Calculations on HoFe6Ge6 (space group Cmcm) with DFT (r2SCAN) yield a unit-cell volume of 737.9 Å³ and a number of atoms in the cell of 52. With hybrid DFT (HSE06), we obtain for Ba$_2$Sr$_3$Au$_2$O$_8$ (space group Fmm2) a volume of the unit cell of 965.2 Å³ and a number of atoms in the cell of 60. With r2SCAN+U, we obtain for FeF3 (space group C2) a cell volume of 1702 Å³, a number of formula units Z of 32 and a volume per atom of 13.30 Å³. With PET-OMat-S (machine-learned potential), we obtain for ZrNiAl-type YPdAl (remark: doubtful: it relaxed to a cell whose proportions differ from the given one's by over 8%) a unit cell volume of 181.2 Å³, a number of atoms in the cell of 9 and a volume per atom of 20.13 Å³.